{"compound": "cubic Ca6SnSe2S6", "space_group": "Fm-3m, #225", "method": "PET-OMat-S (machine-learned potential)", "softest optical mode frequency at q = 0 (negative if unstable) [cm⁻¹]": 86.80}
{"compound": "tetragonal Rb2Li2TeSe", "space_group": "P4mm, #99", "method": "r²SCAN+SOC", "valence-band spin splitting Δv [meV]": 0.00, "energy separation of the spin-split conduction bands [meV]": 0.00}
{"compound": "cubic SrMg4Sc", "space_group": "F-43m, #216", "method": "HSE06 hybrid DFT", "softest optical mode frequency at q = 0 (negative if unstable) [cm⁻¹]": 118.4}
{"compound": "orthorhombic YbAuCd", "space_group": "Pnma, #62", "method": "r2SCAN meta-GGA", "unscreened free-carrier plasma energy ħω_p [eV]": 3.54, "lowest bare plasma energy over all polarisations [eV]": 3.25, "first (lowest) plasmon energy [eV]": 8.13, "plasmonic quality factor −ε1/ε2 at 633 nm": 0.70, "solar energy absorption of an opaque layer [%]": 33, "visible light transmittance of a 10 nm film [%]": 29}
{"compound": "monoclinic SrBiFe3O7", "space_group": "P2_1, #4", "method": "r²SCAN+U", "compression modulus [GPa]": 82}
{"compound": "monoclinic BiCdSe2I", "space_group": "C2/m, #12", "system": "300 K", "method": "r²SCAN+rVV10", "third-order anharmonic force in classically sampled thermal configurations as a percent of the harmonic force": 21, "percentage share of four-phonon interactions in the scattering of heat-conducting phonons": 12, "percentage contribution of tunneling to thermal conductivity": 25}
{"compound": "BaTi4O9", "space_group": "Pmmn", "system": "(012) surface, ending in O over Ba (out of BaTi2O), TiO3, Ti, O, O, O, O, Ti2O (out of BaTi2O) and O, from the bulk band edges", "method": "HSE06 hybrid DFT", "valence band maximum below the vacuum level [eV]": 7.3}
{"compound": "VW4CN4", "space_group": "P3m1", "method": "SG4", "electronic density of states near the Fermi level (within about 0.4 eV) [states/eV per atom]": 0.410}
{"compound": "orthorhombic Al4CO4", "space_group": "Cmc2_1, #36", "system": "Al-on-C antisite defect (AlC), in the growth environment that most promotes this defect", "method": "r²SCAN with HSE06 band edges", "remark": "further charges may be stable", "formation energy E_f of the defect with charge +2 for a Fermi level at the top of the valence band [eV]": 1.26, "formation energy E_f of the defect with charge +1 for a Fermi level at the top of the valence band [eV]": 3.37, "formation energy E_f of the defect with charge 0 for a Fermi level at the top of the valence band [eV]": 7.02, "formation energy E_f of the defect with charge -1 for a Fermi level at the top of the valence band [eV]": 10.40}
{"compound": "P-6m2 TaN(11-20) on P63/mmc NiSb(10-10)", "method": "r²SCAN+rVV10", "work per unit area to separate the interface into two free surfaces [J/m²]": 2.69, "minimum atom–atom distance between film and substrate [Å]": 2.07, "contact potential difference Φ(TaN) − Φ(NiSb) [eV]": -0.16}
{"compound": "Sr2PbSnTe4", "space_group": "R-3m", "method": "r2SCAN meta-GGA", "shear modulus μ [GPa]": 23, "Young's modulus [GPa]": 57}
{"compound": "rhombohedral PbRhCl6", "space_group": "R-3m, #166", "system": "using the BaRhCl6 cell parameters", "method": "r2SCAN meta-GGA", "softest optical mode frequency at q = 0 (negative if unstable) [cm⁻¹]": -50.72}
{"compound": "triclinic K2Ni2USe4", "space_group": "P-1, #2", "method": "r2SCAN meta-GGA", "mean energy of the filled uranium 5f states measured from the Fermi level [eV]": -0.82, "occupation n_4p per Se atom": 4.7, "mean energy of the filled selenium 4p states measured from the Fermi level [eV]": -3.47}
{"compound": "cubic Sc2Ru6BC", "space_group": "Fm-3m, #225", "method": "r2SCAN meta-GGA", "occupation n_3d per Sc atom": 1.7, "mean energy of the filled scandium 3d states measured from the Fermi level [eV]": -1.86, "occupation n_4d per Ru atom": 7.2, "mean energy of the filled ruthenium 4d states measured from the Fermi level [eV]": -2.23, "occupation n_2p per B atom": 2.5, "mean energy of the filled boron 2p states measured from the Fermi level [eV]": -3.94}
{"compound": "K2SrSn4", "space_group": "C2/c", "method": "r2SCAN meta-GGA", "enthalpy of formation [eV/atom]": -0.4}
{"compound": "cubic C (110) grown on cubic InAs (110)", "method": "r²SCAN+rVV10", "minimum atom–atom distance between film and substrate [Å]": 2.00}
{"compound": "V2Al", "space_group": "Cmcm", "system": "at 6 GPa", "method": "DFT (PBEsol)", "softest optical mode frequency at q = 0 (negative if unstable) [cm⁻¹]": 165.7}
{"compound": "Y2Sb", "space_group": "P4/nmm", "method": "r²SCAN+rVV10", "compression modulus [GPa]": 66}
{"compound": "trigonal CuSnSb", "space_group": "P3m1, #156", "method": "TASK", "electronic density of states near the Fermi level (within about 0.4 eV) [states/eV per atom]": 0.353}
{"compound": "C2H4P4", "space_group": "Cc", "system": "at 3 GPa", "method": "vdW-DF3-opt1", "directional harmonic mean hole mass ⟨1/mh*⟩⁻¹ [m₀]": 1.263}
{"compound": "hexagonal RbAlAsH", "space_group": "P6_3mc, #186", "method": "PET-OMAD-S (machine-learned potential)", "polycrystalline shear modulus in the Voigt-Reuss-Hill approximation [GPa]": 22.53, "VRH Young's modulus [GPa]": 55.65, "c11 [GPa]": 74.55, "c12 [GPa]": 29.66, "c13 [GPa]": 16.29, "c33 [GPa]": 51.20}
{"compound": "tetragonal CdZn4Te5", "space_group": "I-4, #82", "method": "HSE06 hybrid DFT", "calculated min. direct gap [eV]": 2.00, "density [g/cc]": 5.57, "formation energy with respect to competing phases [meV per atom]": 5}
{"compound": "Pm-3m MgAu(110) on Fd-3m Ge(110)", "method": "r²SCAN+rVV10", "remark": "this method failed a lab check: work of separation", "work per unit area to separate the interface into two free surfaces [J/m²]": 1.77}
{"compound": "orthorhombic Ba4Ti3O10", "space_group": "Fmm2, #42", "system": "300 K", "method": "r2SCAN meta-GGA", "intragrain lattice thermal conductivity along a for a grain size of 100 nm [W/m·K]": 3.2, "lattice contribution to the thermal conductivity along b within one grain of size 100 nm [W/m·K]": 1.6, "c-axis lattice thermal conductivity of a single 100 nm grain [W/m·K]": 2.9}